According to r2SCAN+rVV10, Sr3SnI2 (Fddd) has a κL along a at 300 K (BTE, r2SCAN) of 0.58 W/(m·K), a lattice thermal conductivity along the b axis at 300 K (BTE, r2SCAN) of 0.55 W/(m·K), a r2SCAN BTE lattice thermal conductivity along c at 300 K of 0.57 W/(m·K), a r2SCAN BTE mean free path Λ50 at 50% thermal conductivity accumulation at 300 K of 17.2 nm, a κL (avg., isotopically pure, 300 K, r2SCAN-BTE) of 0.57 W/(m·K) and a r2SCAN BTE 4ph share of heat-carrying phonon scattering at T = 300 K of 14.9 %.

According to PET-MAD-S 1.6 (machine-learned potential), tetragonal HgMgZr (P4/nmm) (remark: doubtful: it relaxed to a cell whose proportions differ from the given one's by over 8%) has a lowest Γ-point phonon frequency excluding acoustic modes (imaginary reported as negative) of 52.95 cm-1.

According to r2SCAN, for its lowest face, α-Si3Ta5 (I4/mcm) has a γs of 2.42 J m-2 and an electron work function of 4.45 eV.

At the r²SCAN level, tetragonal Ga5IrU(112) (P4/mmm) (top layer 2 Ga, then UIrGa) shows a local moment on the uranium atoms nearest the surface of 2.34 μB.

According to r²SCAN, orthorhombic CaGeIr (Pnma) has an average interband dielectric loss factor ε″ over the 800–2500 nm band of 24.

At the LDA level, VMoC2 (P3m1) (4 + 4 superlattice) (remark: doubtful) shows a net spin moment of 0.00 Bohr magnetons per atom.

At the r2SCAN+rVV10 level, monoclinic CaLa2Se4 (P2/m) (T = 600 K) shows a median phonon group velocity (heat-carrying modes, minimum-κ direction) of 1.2 km/s and a median lifetime of heat-carrying phonons along the direction of lowest thermal conductivity of 6.8 ps.

At the r²SCAN level, orthorhombic Ag5Al5Sr2 (Amm2) shows an absorptive part of the interband relative permittivity at 3 eV of 13 and an absorptive part of the interband relative permittivity at 5 eV of 4.1.

According to r²SCAN, tetragonal Ba2CuHgO4 (P4/mmm) has a basal-plane hole effective mass of 0.33 mₑ.

At the r²SCAN level, orthorhombic Cu4Ti2Zn (Immm) shows a reflectance at a wavelength of 450 nm of 55 %, a reflectance at a wavelength of 550 nm of 61 %, a reflectance at a wavelength of 633 nm of 62 % and a reflectance at a wavelength of 650 nm of 62 %.

At the r2SCAN with HSE06 band edges level, Sb on Sn's site in Ag2ZnSnS4 (I-42m) (in the growth that favours it most) shows a formation energy in the +1 charge state with the Fermi level at the valence band maximum of 0.10 eV, a formation energy in the 0 charge state with the Fermi level at the valence band maximum of 0.89 eV and a formation energy in the -1 charge state with the Fermi level at the valence band maximum of 2.10 eV.

According to PET-OMat-S (machine-learned potential), trigonal Co2N (P-31m) has a formation energy of 0.05 eV/atom.

At the r²SCAN level, fluorite EuF2(111) (top layer F, then Eu) shows a γ_surf of 0.43 J m-2.

According to r2SCAN+rVV10, orthorhombic Mo3N4P (Pnma) has a ρ of 7.37 g/cm³, a decomposition energy (negative if stable) of -26 meV/atom, an atomization energy per atom of 5.75 eV/atom and a D(EF) of 0.21 per eV per atom.

According to r²SCAN, orthorhombic MoWZr (Imma) has a DOS at EF with SOC of 0.47 per eV per atom.

According to r2SCAN+U, GaCrF6 (R-3) has an average spin moment per Cr atom including induced moments of 3 μB.

According to r2SCAN with HSE06 band edges, C on O's site in α-ZnP2O6 (C2/c) (site 8f at 0.15 0.26 0.19) has a number of unpaired electrons in the +4 charge state of 0.00, a number of unpaired electrons in the +2 charge state of 0.00, a number of unpaired electrons in the +1 charge state of 1, a number of unpaired electrons in the 0 charge state of 0.00, a number of unpaired electrons in the -1 charge state of 1 and a number of unpaired electrons in the -2 charge state of 0.00.

According to HSE, cubic F8MgMn3 (Pm-3m) has a calculated band gap Eg of 5.48 eV.

According to r²SCAN, Ti2FeRu2Rh3B2 (Pbam) has a ρ of 9.11 g/cm³, a decomposition energy (negative if stable) of 20 meV/atom, an atomization energy per atom of 6.16 eV/atom and a D(EF) of 0.29 per eV per atom.

At the r²SCAN level, a neutral Sc vacancy in Sc2In (P63/mmc) (site 2c at 1/3 2/3 0.25, Sc-rich) shows an unrelaxed E_form of 1.72 eV and a change in net magnetic moment of -3.3 μB.

According to r2SCAN+rVV10, triclinic C24H16F4N2O4 (P-1) has a N 2p orbital occupancy per atom of 3.6, an occupied N 2p band centre relative to the VBM of -3.95 eV, a F 2p orbital occupancy per atom of 5.2 and an occupied F 2p band centre relative to the VBM of -5.75 eV.

According to r2SCAN+rVV10, Ba8PtGa2 (C2/m) has a relative change in magnetic moment per unit volumetric strain, (dM/M)/(dV/V) of 0.28 and a modulus of hydrostatic compression of 12.0 GPa.

According to r2SCAN+rVV10, an orthorhombic BaCO3 (001)/cubic AlP (110) junction, coincidence cell 2 has a separation work of 0.664 J m-2, a shortest nearest-neighbour distance across the interface of 1.85 Å and an interface dipole potential step ΔV of -3.01 eV.

According to HSE, monoclinic Cd2I6Mg (C2/m) has a calculated smallest direct band-gap energy Eg,dir of 3.35 eV, a calculated fundamental gap including spin–orbit effects of 2.91 eV and a calculated minimum direct band gap with spin-orbit coupling of 3.06 eV.